rhombohedral KLaO2 (10-14)/cubic ZnS (100) interface by r²SCAN+rVV10 with HSE06 band edges => valence band offset (film relative to the substrate) -0.968 eV, conduction band offset (film relative to the substrate) 0.758 eV
hexagonal CaAgAs (0001)/hexagonal MoTe2 (0001) interface by r²SCAN+rVV10 with HSE06 band edges => valence band offset (film relative to the substrate) 1.27 eV